vacancy-ordered double perovskite Rb2SnCl6 in No. 225 was studied in DFT-PBEsol, where its unit cell volume (Z = 4) equals 1021 Å³.

the Np-Al compound NpAl2 in No. 227 was studied in DFT-r2SCAN, where its unit cell volume equals 485.0 Å³ and its number of atoms in the cell equals 24.